{"formula": "aluminum phosphate", "sg": "Cmcm", "xc": "r2SCAN", "ΔE_f [eV per atom]": -2.81, "experiment": "AlPO4 (phase not stated): formation enthalpy = -1733.8 kJ/mol (single crystal, 298 K)"}